{"formula": "AuGa3As2Se2", "sg": "P-4m2, #115", "xc": "rev-vdW-DF2", "cell volume V [Å³]": 193.9, "number of atoms in the cell": 8}
{"formula": "CuNb2S5O", "sg": "P1, #1", "xc": "HSE12s", "cell volume V [Å³]": 193.2, "number of atoms in the cell": 9}
{"formula": "HfSnS2Se2", "sg": "P2/m, #10", "xc": "PBE+D3(BJ)", "cell volume V [Å³]": 141.5, "number of atoms in the cell": 6}
{"formula": "sodium hydrogen selenide (NaHSe)", "sg": "I4mm, #107", "xc": "vdW-DF2", "cell volume V [Å³]": 139.5, "number of atoms in the cell": 6}
{"formula": "WMoP2Cl2", "sg": "P-6m2", "xc": "PBE+D3(BJ)", "cell volume V [Å³]": 100.7, "number of formula units Z": 1}
{"formula": "ZrSn2S3Se3", "sg": "Cm, #8", "xc": "r2SCAN+rVV10", "cell volume V (Z = 2) [Å³]": 447.6, "volume per atom [Å³]": 24.87}
{"formula": "PbCd4Al12S21", "sg": "Fmm2", "xc": "r2SCAN+rVV10", "cell volume V [Å³]": 3426, "number of atoms in the cell": 152, "volume per atom [Å³]": 22.54}
{"formula": "LaLu(BO3)2", "sg": "Pmc21", "xc": "r2SCAN", "cell volume V [Å³]": 233.6, "number of formula units Z": 2}
{"formula": "CoBO3", "sg": "R-3c, #167", "xc": "r2SCAN+U", "cell volume V (hexagonal axes, Z = 6) [Å³]": 235.2, "volume per atom [Å³]": 7.840}
{"formula": "marshite (copper iodide)", "xc": "rSCAN", "cell volume V (Z = 4) [Å³]": 217.5, "volume per atom [Å³]": 27.19}
{"formula": "CaYPt2", "sg": "Fm-3m", "xc": "rMS-RPBEl", "cell volume V (16 atoms) [Å³]": 338.4, "volume per atom [Å³]": 21.15}
{"formula": "Nb3Ir5", "sg": "Cmmm", "xc": "r2SCAN", "cell volume V [Å³]": 246.9, "number of formula units Z": 2}